DFT results

Ni2CoCuIn8 (space group P422); PET-OMat-S (machine-learned potential); unit cell volume (12 atoms) 231.1 Å³
NbZnAl2 (space group P4/mmm); r2SCAN; unit-cell volume 61.24 Å³; number of formula units Z 1